Simulation summary

We ran DFT-r2SCAN on Co2ErGe2 [I4/mmm, #139] and found that its distance to the convex hull is 0.0 meV/atom, its electronic DOS g(E_F) is 0.47 per eV per atom, its bare linear specific-heat coefficient γ_b is 5.60 mJ/(mol K²), its crystal density is 9.24 g/cm^3 and its net moment of the non-4f electrons is 0.00 μB per formula unit.

We ran DFT-r2SCAN on CuSn with Au substituted for 4 of the 10 Cu atoms and found that its ΔV/V on formation from the elements is -2.15 %, its heat of formation is -0.120 eV/atom and its decomposition energy (compound minus competing phases) is -0.0067 eV/atom.

We ran DFT-r2SCAN on SnPtSr [P-62m, #189] and found that its distance to the convex hull is 52 meV/atom, its cohesive energy E_c is 4.46 eV/atom, its electronic DOS g(E_F) is 0.41 per eV per atom, its bare linear specific-heat coefficient γ_b is 2.94 mJ/(mol K²), its crystal density is 9.21 g/cm^3 and its formation enthalpy with spin-orbit coupling is -0.852 eV/atom.

When Ni4Cu3CaO12 [Im-3, #204] is calculated with r2SCAN+U, the distance to the convex hull is 54 meV/atom, the electronic DOS g(E_F) is 0.19 per eV per atom, the bare linear specific-heat coefficient γ_b is 8.8 mJ/(mol K²) and the crystal density is 5.94 g/cm^3.

Experiment gives PtHo (Pnma) a formation enthalpy of -243.5 kJ/mol (298 K, high temperature calorimetry). When PtHo [Pnma, #62] is calculated with DFT-r2SCAN (remark: 4f levels left out), the distance to the convex hull is 0.0 meV/atom, the electronic DOS g(E_F) is 0.52 per eV per atom, the bare linear specific-heat coefficient γ_b is 2.46 mJ/(mol K²), the crystal density is 13.93 g/cm^3 and the formation enthalpy with spin-orbit coupling is -1.406 eV/atom.

When CdCuDy [P-62m, #189] is calculated with DFT-r2SCAN, the vibrational contribution to the entropy at 50 K is 20.4 J/(mol K), the vibrational contribution to the entropy at 100 K is 55.2 J/(mol K), the vibrational contribution to the entropy at 200 K is 101.7 J/(mol K), the vibrational contribution to the entropy at 298 K is 130.5 J/(mol K), the vibrational contribution to the entropy at 600 K is 182.1 J/(mol K) and the vibrational contribution to the entropy at 1000 K is 220.2 J/(mol K).

When CuBa2O3 [Immm, #71] (-0.5% uniaxial deformation along [001]) is calculated with PBEsol+DMFT, the Sommerfeld coefficient γ is 1.980 mJ/(mol K²).

When Mg4Bi2O9 [P-3c1, #165] is calculated with DFT-r2SCAN, the C_V at 50 K is 28 J/(mol K), the C_V at 100 K is 94 J/(mol K), the C_V at 200 K is 219 J/(mol K), the C_V at 298 K is 285 J/(mol K), the C_V at 600 K is 348 J/(mol K) and the C_V at 1000 K is 364 J/(mol K).

We ran DFT-r2SCAN on Mn2C [Pbcn, #60] and found that its distance to the convex hull is 25 meV/atom, its cohesive energy E_c is 4.74 eV/atom, its electronic DOS g(E_F) is 0.52 per eV per atom, its bare linear specific-heat coefficient γ_b is 3.66 mJ/(mol K²) and its crystal density is 6.43 g/cm^3.

When a-Si29.7Na4.3Ca2.2O63.8 is calculated with r2SCAN+rVV10 (remark: a learned potential made the glass), the vibrational entropy at room temperature is 1.85 k_B per atom and the zero-point vibrational energy (ZPVE) is 98.6 meV/atom.

When GaMgLa2Se5 [Cmc2_1, #36] is calculated with r2SCAN+rVV10, the distance to the convex hull is 96 meV/atom, the cohesive energy E_c is 4.67 eV/atom, the electronic DOS g(E_F) is 0.22 per eV per atom, the bare linear specific-heat coefficient γ_b is 4.68 mJ/(mol K²) and the crystal density is 5.77 g/cm^3.

Measurements on Si (diamond, Fd-3m) find a heat capacity of 20 J/(mol K) (300 K). We ran DFT-r2SCAN on type-IV clathrate silicon (Si) [P6/mmm, #191] and found that its C_V at 50 K is 2.3 J/(mol K), its C_V at 100 K is 7.6 J/(mol K), its C_V at 200 K is 16.0 J/(mol K), its C_V at 298 K is 20.0 J/(mol K), its C_V at 600 K is 23.5 J/(mol K) and its C_V at 1000 K is 24.4 J/(mol K).

When thulium pentaphosphide (TmP5) [P2_1/m, #11] is calculated with DFT-r2SCAN, the C_V at 50 K is 25.8 J/(mol K), the C_V at 100 K is 63.0 J/(mol K), the C_V at 200 K is 107.4 J/(mol K), the C_V at 298 K is 126.6 J/(mol K), the C_V at 600 K is 143.4 J/(mol K) and the C_V at 1000 K is 147.0 J/(mol K).

When CaPdBi [F-43m] is calculated with DFT-r2SCAN, the lowest optical phonon frequency at Γ (imaginary shown as negative) is 95.27 cm⁻¹, the average linear thermal expansion coefficient at room temperature is 16.79 10⁻⁶/K, the Grüneisen coefficient at a temperature of 300 K is 1.996, the C_p(300 K) is 76.29 J/(mol K) and the S(298.15 K) is 131.70 J/(mol K).

We ran DFT-r2SCAN on Pt6MgSb [P4/mmm, #123] and found that its distance to the convex hull is 29 meV/atom, its cohesive energy E_c is 5.23 eV/atom, its electronic DOS g(E_F) is 0.53 per eV per atom, its bare linear specific-heat coefficient γ_b is 10.00 mJ/(mol K²), its crystal density is 17.3 g/cm^3 and its formation enthalpy with spin-orbit coupling is -0.407 eV/atom.

We ran DFT-r2SCAN on Sr7Ca5 [Cmmm] and found that its distance to the convex hull is 10 meV/atom, its cohesive energy E_c is 1.91 eV/atom, its electronic DOS g(E_F) is 0.41 per eV per atom, its bare linear specific-heat coefficient γ_b is 11.6 mJ/(mol K²) and its crystal density is 2.24 g/cm^3.

We ran r2SCAN+U on CrTiSbO6 [P42nm] and found that its vibrational contribution to the entropy at 50 K is 3.6 J/(mol K), its vibrational contribution to the entropy at 100 K is 22.5 J/(mol K), its vibrational contribution to the entropy at 200 K is 79.2 J/(mol K), its vibrational contribution to the entropy at 298 K is 135.0 J/(mol K), its vibrational contribution to the entropy at 600 K is 265.5 J/(mol K) and its vibrational contribution to the entropy at 1000 K is 373.5 J/(mol K).

We ran DFT-r2SCAN on VMnFeAl [F-43m] and found that its distance to the convex hull is 60 meV/atom, its cohesive energy E_c is 4.29 eV/atom, its electronic DOS g(E_F) is 0.79 per eV per atom, its bare linear specific-heat coefficient γ_b is 7.44 mJ/(mol K²) and its crystal density is 5.88 g/cm^3.

We ran DFT-r2SCAN on Al2Zn2Sm [I4/mmm, #139] and found that its distance to the convex hull is 0.0 meV/atom, its electronic DOS g(E_F) is 0.26 per eV per atom, its bare linear specific-heat coefficient γ_b is 3.10 mJ/(mol K²) and its crystal density is 5.99 g/cm^3.

We ran DFT-r2SCAN on MgBa2O3 [C2/c, #15] and found that its vibrational contribution to the entropy at 50 K is 18.6 J/(mol K), its vibrational contribution to the entropy at 100 K is 54.6 J/(mol K), its vibrational contribution to the entropy at 200 K is 118.2 J/(mol K), its vibrational contribution to the entropy at 298 K is 166.2 J/(mol K), its vibrational contribution to the entropy at 600 K is 262.2 J/(mol K) and its vibrational contribution to the entropy at 1000 K is 336.6 J/(mol K).

When Zn2BaAs2 [Fddd, #70] is calculated with r2SCAN+rVV10, the C_V at 50 K is 52.0 J/(mol K), the C_V at 100 K is 92.5 J/(mol K), the C_V at 200 K is 114.5 J/(mol K), the C_V at 298 K is 120.0 J/(mol K), the C_V at 600 K is 123.5 J/(mol K) and the C_V at 1000 K is 124.5 J/(mol K).

We ran r2SCAN+U, quasi-harmonic to first order, at constant pressure, with the electrons' part, if any on MgFeTi4O10 [Amm2] and found that its heat capacity at constant pressure at room temperature (r2SCAN+U) is 301 J/(mol K).

When AlScZnS4 [Imma, #74] is calculated with DFT-r2SCAN, the vibrational contribution to the entropy at 50 K is 11.2 J/(mol K), the vibrational contribution to the entropy at 100 K is 46.2 J/(mol K), the vibrational contribution to the entropy at 200 K is 121.8 J/(mol K), the vibrational contribution to the entropy at 298 K is 179.9 J/(mol K), the vibrational contribution to the entropy at 600 K is 294.7 J/(mol K) and the vibrational contribution to the entropy at 1000 K is 382.2 J/(mol K).

When Al5Ni3 [C2/c, #15] is calculated with DFT-r2SCAN, the distance to the convex hull is 114 meV/atom, the cohesive energy E_c is 4.48 eV/atom, the electronic DOS g(E_F) is 0.22 per eV per atom, the bare linear specific-heat coefficient γ_b is 4.16 mJ/(mol K²) and the crystal density is 5.00 g/cm^3.